Simulation summary

With r2SCAN+U shifted to the HSE06 gap, we obtain for Ba2Co(PO4)2 (space group P21/c) a n∞ of 1.69, an ε_inf of 2.85, a n(589 nm) of 1.70, a birefringence Δn at long wavelengths of 0.009, an optical birefringence at 589 nm of 0.010 and an Abbe no. of 62.